DFT results

compound; symmetry; functional; result
cubic vanadium(II) oxide; -; PBE0; cell volume V (Z = 4) 78.96 Å³
Sm3Cr4Ge4; Immm; DFT (PBE); conventional cell volume (Z = 2) 444.0 Å³
barium metavanadate; C222; r2SCAN meta-GGA; "unit-cell volume 851.6 Å³; number of atoms in the cell 54"
potassium tetratitanate; C2/m; r2SCAN meta-GGA; unit cell volume (Z = 4) 797.6 Å³